Calculated properties

| compound | space group | case | method | κ_lat,c (300 K, BTE, PBEsol) [W/m-K] |
|---|---|---|---|---|
| ordered Sn₀.₇₅Ge₀.₂₅Te | R3m | temperature: 300 | DFT-PBEsol | 1.78 |